First-principles data

Compound  Space group  System  Theory  Remark  Result
hexagonal BN(0001) covered by hexagonal Ti3Al(10-10), coincidence cell 2  -  -  r²SCAN+rVV10 with HSE06 band edges  this method failed a lab check: a barrier's change between two metals on one substrate  electron barrier 1.81 eV; hole barrier 3.71 eV
CaY2PuN4  P2/m  -  r2SCAN meta-GGA  -  volume 14.8 Å³/atom
Hf4ON4  I4/m  -  r2SCAN meta-GGA  -  volume 12.2 Å³/atom
hexagonal Ca3CuGa3Ge2  P-62m  -  r2SCAN meta-GGA  -  unscreened plasma energy of free electrons 3.40 eV; least unscreened plasma energy over polarisations 3.21 eV; lowest plasmon 13.50 eV; sunlight absorbed by an opaque piece 42 %; daylight through a 10 nm film 15 %; width of hyperbolic range 0.04 eV
tetragonal YMn2Ga4 (1 0 1)  I4/mmm  film 8.0 angstroms in thickness  HSEsol  -  work function 4.51 eV
orthorhombic Y6Zn5In  Immm  -  r2SCAN meta-GGA  -  elastic constant (C44) 53.5 GPa; elastic constant (C55) 23.5 GPa; elastic constant (C66) 53.3 GPa
RhPtAuIn  F-43m  -  r2SCAN meta-GGA  -  plasma frequency 5.15 eV; rms Fermi velocity 9.35 ×10⁵ m/s; resistivity times mean free path 17.4 ×10⁻¹⁶ Ω m²
triclinic ZnGa3ON3  P1  -  r²SCAN shifted to the HSE06 gap  -  refractive index at 589 nm (along a) 2.25; refractive index at 589 nm (nearly perpendicular to the ac plane) 2.31; refractive index at 589 nm (at 6° from c) 2.32
hexagonal Hf4C2SbAs  P-6m2  niobium atom occupying a hafnium lattice site (site 1 of 2), substituted fraction x = 1/16  HSE06 hybrid DFT  -  substitution energy 0.51 eV
CaRu2GeAs  I4mm  +1% biaxial strain in the (100) plane, other dimensions held  DFT (PBEsol)  -  lowest optical phonon at the zone centre (negative if imaginary) 137.5 cm⁻¹
cubic LiTiPdTl  F-43m  -  DFT (PBEsol)  -  lowest optical phonon at the zone centre (negative if imaginary) 152.0 cm⁻¹; birefringence (extraordinary less ordinary index) 0.000
CdI2-type cobalt(II) bromide  -  -  HSE06+D3  D3 may have made this false; of the electrons alone, at long wavelengths  refractive index 2.04; birefringence 0.200
orthorhombic NiCr2O4 (nickel chromite)  Ima2  absolute temperature 300 K  r²SCAN+U  -  cubic forces at classical thermal displacements percent of harmonic 16; four phonon percent of heat carrying phonons scattering 3; tunnelling percent of conductivity 2
tetragonal RuBi4I2  I4/m  -  r²SCAN + spin-orbit coupling  The undoped crystal's own electrons and holes change the coefficient by 10 μV/K or more up to 10¹⁹ per cm³ at 600 K and up to 10²⁰ at 900 K, and the second set's often at heavier doping and lower temperature too. Those values, of which some even have their sign reversed, hang on the gap, and on giving electrons and holes the same relaxation time. r2SCAN usually makes a gap too narrow. HSE06 gives these bands a gap of 0.83 eV  undoped Seebeck coefficient (600 K) -396 μV/K; undoped Seebeck coefficient (900 K) -305 μV/K
tetragonal Rh4Zn2GaGe  P4/mmm  -  r2SCAN meta-GGA  -  mean interband ε2 from 800 to 2500 nm 18
Mg2Rh5AlSi2  P4/mbm  -  r2SCAN meta-GGA  -  interband ε2 (3 eV) 10; interband ε2 (5 eV) 7.0